Simulation summary

crystal  symmetry  functional  result
Ag<sub>6</sub>S<sub>2</sub>F  C2/m, #12  r2SCAN  interband ε2 (3 eV) 8.1; interband ε2 (5 eV) 6.2
ordered Ba<sub>0.5</sub>Sr<sub>0.5</sub>Mg<sub>5</sub>  Pmmm, #47  r2SCAN  interband ε2 (0.5 eV) 48; interband ε2 (0.75 eV) 36; interband ε2 (1 eV) 35; interband ε2 (1.25 eV) 35; interband ε2 (1.5 eV) 33; interband ε2 (2 eV) 15
La2NiCu3Si4  P-4m2  r2SCAN  interband ε2 (0.5 eV) 26; interband ε2 (0.75 eV) 22; interband ε2 (1 eV) 14; interband ε2 (1.25 eV) 14; interband ε2 (1.5 eV) 17; interband ε2 (2 eV) 14
HfPdGa<sub>2</sub>  Pnma, #62  r2SCAN  interband ε2 (0.5 eV) 48; interband ε2 (0.75 eV) 36; interband ε2 (1 eV) 27; interband ε2 (1.25 eV) 32; interband ε2 (1.5 eV) 26; interband ε2 (2 eV) 28